{"compound": "scheelite-type PbMoO4", "method": "PBEsol", "unit cell volume (Z = 4) [Å³]": 353.1, "volume per atom [Å³]": 14.71}
{"compound": "tetragonal TiPtPd2", "space_group": "P4/mmm", "method": "HSE06", "unit cell volume [Å³]": 58.93, "number of formula units Z": 1}
{"compound": "rhombohedral Sn2Ge2SSe3", "space_group": "R-3m", "method": "PBEsol", "unit cell volume (hexagonal axes) [Å³]": 553.9, "number of formula units Z": 3}
{"compound": "cubic Ti3Mo", "space_group": "Fm-3m", "method": "PBE", "unit cell volume (16 atoms) [Å³]": 265.3}
{"compound": "trigonal CdZn3S4", "space_group": "P3m1", "method": "PBE", "unit cell volume [Å³]": 172.5, "number of formula units Z": 1}
{"compound": "chalcopyrite CdGeAs2", "method": "PBEsol", "unit cell volume (16 atoms) [Å³]": 399.5}
{"compound": "hexagonal KNb2PS2", "space_group": "P6_3/mmc", "method": "r2SCAN", "unit cell volume (12 atoms) [Å³]": 223.7}
{"compound": "orthorhombic Cu2ZnO3", "space_group": "Pmmn", "method": "MACE-MPA-0 (machine-learned potential)", "unit cell volume (Z = 2) [Å³]": 129.7}
{"compound": "tetragonal LuThBi", "space_group": "P4/nmm", "method": "r2SCAN+rVV10", "unit cell volume (Z = 2) [Å³]": 177.4, "volume per atom [Å³]": 29.56}
{"compound": "Ga2GeN", "space_group": "P63/mmc", "method": "PBEsol", "unit cell volume (8 atoms) [Å³]": 110.8}
{"compound": "monoclinic Li2MgSnSe4", "space_group": "P2/m", "method": "mBEEF", "unit cell volume [Å³]": 166.0, "number of formula units Z": 1, "volume per atom [Å³]": 20.75}
{"compound": "hexagonal Ta4AuC2P", "space_group": "P-6m2", "method": "r2SCAN", "unit cell volume (8 atoms) [Å³]": 113.3}